compound & symmetry & case & functional & remark & result \\
\hline
Rb3K2TlBr6 & C2/m & - & r²SCAN+rVV10 & - & single-crystal elastic constant C46 -3.6 GPa \\
orthorhombic Ba2NO3Pu & No. 71 & - & HSE06 & - & theoretical E_g (direct) 2.78 eV \\
monoclinic Ag2Sb4Sr3 & No. 12 & - & r²SCAN+rVV10 & - & NN Ag–Sb separation 2.80 Å; NN Sr–Sb separation 3.37 Å; NN Sr–Ag separation 3.38 Å \\
orthorhombic CuHgIS & No. 33 & - & HSE06 & - & DIBL (n-type device) 83 mV/V; μ_n along the channel 82.7 cm² V⁻¹ s⁻¹; POP scattering rate for electrons in the channel 100.8 per ps; n-FET subthreshold swing 75 mV per decade \\
tetragonal BiCu2LaO2S2 & No. 99 & - & r²SCAN & - & bulk modulus 88 GPa \\
tetragonal BaS3(100)/hexagonal MoTe2(0001) & - & - & r²SCAN+rVV10 & - & ideal work of separation (W_sep) 0.276 J m⁻²; shortest interatomic distance across the interface 3.09 Å; interfacial dipole energy 0.0920 eV \\
WCrN & P4/nmm & - & HSE06 & - & min. optical phonon freq. at Γ (imag. as negative) 96.27 1/cm \\
orthorhombic SnV4W4 & No. 44 & - & r²SCAN & - & distance from Sn to its farthest first-shell neighbor 3.271 Å \\
tetragonal As4BeMgSn2 & No. 82 & - & r²SCAN+rVV10 & - & m_h* (ab plane) 0.38 m₀; hole effective mass along c 0.47 m₀ \\
orthorhombic HfSi4Ti2W & No. 25 & external pressure of 12 GPa & vdW-DF3-opt2 & - & mean atomic volume 14.5 A^3/atom \\
cubic Cr5Se8Zn & No. 216 & - & r²SCAN & - & vibrational free energy F_vib at T = 50 K 31 meV/atom; vibrational free energy F_vib at T = 100 K 28 meV/atom; vibrational free energy F_vib at T = 200 K 9 meV/atom; vibrational free energy F_vib at T = 298 K -20 meV/atom; vibrational free energy F_vib at T = 600 K -152 meV/atom; vibrational free energy F_vib at T = 1000 K -387 meV/atom \\
orthorhombic NbTa5W6 & No. 71 & - & r²SCAN & - & D(E_F) 0.75 per eV per atom \\
monoclinic AgGaTe4 & No. 10 & external pressure of 1 GPa & TM & - & mean atomic volume 25.9 A^3/atom \\
tetragonal AgGaMg2S4 & No. 121 & (101)-oriented surface, outermost layer a half layer of Ag, subsurface S & r²SCAN & - & vertical relaxation of surface silver (negative towards the centre of the slab) -0.89 Å \\
tetragonal CdNa2S4Sn & No. 82 & - & r²SCAN+rVV10 & - & bulk modulus 19.0 GPa \\
orthorhombic C4Nb6Rh & No. 63 & - & r²SCAN & - & spectral reflectance R(λ) at 450 nm 47 %; spectral reflectance R(λ) at 550 nm 53 %; spectral reflectance R(λ) at 633 nm 56 %; spectral reflectance R(λ) at 650 nm 57 % \\
tetragonal Ge2Pd2Y & No. 139 & As as a dilute alloying solute & r²SCAN & it replaces Ge; with a chemical potential of -0.35 eV for the replaced atom & ΔH_sol (elemental solute reference) -0.56 eV \\
NbS & P-6m2 & - & PBEsol+DMFT at 600 K with a fixed double counting & - & magnetic-ion PDOS normalized to the total DOS at the poorer DMFT gap edge (0 when the gap is absent or determined by a wide band) 0.00 % \\
orthorhombic Ga3Mn5 & No. 65 & - & r²SCAN & - & mean atomic volume 14.2 A^3/atom \\
monoclinic Al2O7Si2 & No. 15 & point defect V(Si) & r²SCAN with HSE06 band edges & further charges may be stable & number of unpaired spins in charge state +2 0.00; number of unpaired spins in charge state +1 1; number of unpaired spins in charge state 0 0.00; number of unpaired spins in charge state -2 2; number of unpaired spins in charge state -3 1; number of unpaired spins in charge state -4 0.00 \\
MgCd3Te4 & Amm2 & Cd vacancy, site 2a at 0 0 0.5 & r²SCAN+rVV10 with HSE06 band edges & further charges may be stable & transition level (0/2+) above E_v 0.22 eV; transition level (0/2+) below E_c 1.70 eV; double acceptor level (2−/1−) above E_v 0.82 eV; double acceptor level (2−/1−) below E_c 1.10 eV \\
tetragonal Pd4Sn2Sr & No. 136 & Mössbauer signal from 119Sn nuclei & r²SCAN & - & Sn isomer shift δ (vs. CaSnO3 or SnO2) 1.84 mm/s; quadrupole splitting (QS) at the Sn site -0.67 mm/s; V_zz(Sn) 8.05 ×10²¹ V/m²; tin electric field gradient (EFG) asymmetry parameter 0.06 \\
tetragonal CFe2NiZn & No. 123 & in the unit cell of Fe2NiZnN & WC & - & D(E) averaged from about 0.2 eV below to about 0.2 eV above E_F 0.790 states/eV per atom; near-E_F spin polarization -24.41 %; largest on-site spin moment 1.538 Bohr magnetons \\
tetragonal CuGaO3SSr2 & No. 129 & - & r²SCAN & - & E_f -2.22 eV/atom \\